Simulation summary

AuCaSi (#187)
functional: HSE06
cell volume V: 64.20 Å³
number of atoms in the cell: 3

TiSi (#15)
functional: OFR2
unit cell volume (8 atoms): 117.0 Å³